First-principles data

bcc iron (Im-3m)
functional: DFT-LDA
conventional cell volume: 20.83 Å³
number of atoms in the cell: 2

Sr2TiSnO6 (C2/m)
functional: DFT (r2SCAN)
conventional cell volume (Z = 2): 251.6 Å³

rhombohedral Ge3Sn (R3m)
functional: DFT (PBE)
conventional cell volume (hexagonal axes, 12 atoms): 323.5 Å³
volume per atom: 26.95 Å³

Ta3VC2 (P3m1)
functional: DFT (PBEsol)
unit-cell volume (Z = 1): 77.49 Å³

trigonal Sc2Ge2Se2S3 (P3m1)
functional: rev-vdW-DF2
volume of the conventional unit cell: 195.5 Å³
number of formula units Z: 1

orthorhombic TmCl2F (Immm)
functional: r²SCAN+rVV10
unit cell volume: 188.6 Å³
number of formula units Z: 2
volume per atom: 23.58 Å³

HfTiZn2 (P4/mmm)
functional: DFT (r2SCAN)
conventional cell volume: 65.64 Å³
number of formula units Z: 1

hexagonal TaSn2 (P6222)
functional: hybrid DFT (HSE06)
volume of the conventional unit cell: 183.4 Å³
number of formula units Z: 3